Calculated properties

the tetragonal Al₂CS(110) surface (space group I-42d) (8.9 Å film) was studied in PBEsol, where its surface electron affinity χ equals 4.15 eV.
Within LDA, the rhombohedral Zn₄CdSe₂Te₃(11-20) surface (space group R3m) (6.3 Å film) is found to have a surface electron affinity χ of 3.89 eV.
Within HSE06, the orthorhombic GaLi₃Cs₂O₄(010) surface (space group Ibam) (Li-terminated, with Cs beneath, from the bulk band edges) is found to have a surface electron affinity χ of -1.99 eV.
The (001) surface of Sr3Se2S (space group Immm) (ending in half a plane of SrS over Sr, from the bulk band edges) was studied in HSE06, where its surface electron affinity χ equals 1.73 eV.